We ran mBEEF on the neutral Si vacancy (V_Si) in ScHf5Si4 [P4/m] (40 atoms per supercell, pure elements as reference) (remark: doubtful: it includes the strain energy of another functional's geometry) and found that its E_f is 3.3 eV.